1. ordered Mg0.5Hg0.5Se in Pmn21, No. 31, positive charge carriers (holes): HSE06 with spin–orbit coupling absolute Seebeck coefficient S(T = 300 K) at doping level N = 1e+18 cm⁻³ 521 μV/K, absolute Seebeck coefficient S(T = 300 K) at doping level N = 1e+19 cm⁻³ 323 μV/K, absolute Seebeck coefficient S(T = 300 K) at doping level N = 1e+20 cm⁻³ 131 μV/K, absolute Seebeck coefficient S(T = 300 K) at doping level N = 1e+21 cm⁻³ 29 μV/K
2. Li2TlSbCl6 in R-3, No. 148: r2SCAN+rVV10 enthalpy of formation -1.5 eV per atom
3. CuMgF6 in R-3, No. 148: DFT (r2SCAN) copper 3d occupation number per atom 8.5, VBM-referenced center of mass of the occupied Cu 3d partial DOS -4.10 eV, fluorine 2p occupation number per atom 5.6, VBM-referenced center of mass of the occupied F 2p partial DOS -1.97 eV
4. Na3La9O3(BO3)8 in P-62m, at 300 K: DFT (r2SCAN) a-axis lattice thermal conductivity of a single 100 nm grain 1.8 W/m-K, lattice thermal conductivity along the b axis within a single 100 nm grain 1.8 W/m-K, grain-interior phonon thermal conductivity parallel to c at 100 nm grain size 1.6 W/m-K
5. AgIn2Te4 in R-3m, no spin: r2SCAN+rVV10 atomic volume 28 Å³/atom
6. Y1.5Ca0.5Ru2O7 in Fd-3m, random alloy: DFT (r2SCAN) enthalpy of mixing -17.8 meV per atom, regular-solution coefficient of the mixing energy -0.522 eV per shared site, volumetric mass density 5.92 g cm⁻³, relative volume of mixing ΔV_mix/V_Vegard 0.0 %
7. K3Ag3P2 in R-3m, No. 166: HISS calculated energy band gap 2.0 eV
8. SrZr(PO4)2 in P-1, Sr vacancy: hybrid DFT (HSE06) trap level E_t − E_v (2-/0) 1.41 eV, trap depth E_c − E_t (2-/0) 4.68 eV
9. Ta2MoS4Se2 in P-6m2, No. 187, (0001) biaxial strain, ε_∥ = +3%, ε_⊥ = 0: TM N(E) within ~0.2 eV of E_F 0.609 states/eV per atom
10. NaZnAlF6 in P-31c, No. 163: DFT (r2SCAN) principal EFG component V_zz at the Na site -0.102 ×10²¹ V/m², η of the EFG at Na 0.00, absolute value of eQV_zz/h at the sodium nucleus 0.257 MHz, highest nuclear quadrupole resonance frequency of sodium 0.128 MHz, principal EFG component V_zz at the Zn site 2.69 ×10²¹ V/m², η of the EFG at Zn 0.00
11. CsNO2 in P42/ncm, No. 138: DFT (r2SCAN) atomic volume 20 Å³/atom
12. hexagonal WC in P-6m2, No. 187, (11-20) biaxial strain, ε_∥ = +3%, ε_⊥ = 0: LDA (VWN) N(E) within ~0.2 eV of E_F 0.149 states/eV per atom